Simulation summary

compound & symmetry & system & functional & result \\
\hline
Cu1 In1 Y1 & I4mm, tetragonal & - & PET-OMAD-S (machine-learned potential) & volume per atom 20 Å3/atom \\
Fe1 Ti4 & I4/m, tetragonal & (100)-oriented surface, 10.6 Å film & vdW-DF-cx & workfunction 3.8 eV \\
NaCa2CrCl8 & P2/m & - & r²SCAN+U+rVV10 & calculated E_g 2.6 eV \\
As2 Ba1 O8 Sc1 & C2/m, monoclinic & - & r²SCAN & number of electrons in occupied 5p states per Ba atom 5.9; normalized first moment of the occupied Ba 5p projected density of states about E_F -9.89 eV; number of electrons in occupied 3d states per Sc atom 1.1; normalized first moment of the occupied Sc 3d projected density of states about E_F -2.79 eV; number of electrons in occupied 4s states per As atom 0.5; normalized first moment of the occupied As 4s projected density of states about E_F -7.70 eV \\
Ag1 Ba1 S1 Te2 Y1 & Cmcm, orthorhombic & - & r²SCAN+rVV10 & elastic stiffness C44 29.8 GPa; elastic stiffness C55 26.0 GPa; elastic stiffness C66 33.1 GPa \\
ZnGa2S4 & P-42m & - & r²SCAN & calculated direct gap E_g^dir 2.54 eV \\
LiLa2VO6 & P-1 & - & r²SCAN & elastic stiffness C24 -7.6 GPa; elastic stiffness C25 0.9 GPa; elastic stiffness C26 8.8 GPa; elastic stiffness C34 -3.8 GPa; elastic stiffness C35 3.7 GPa; elastic stiffness C36 6.6 GPa \\
ordered Ga0.875Al0.125 & P-6m2, hexagonal & - & PBEsol & lowest ω_opt(Γ) (< 0 if imaginary) 35.64 cm^-1 \\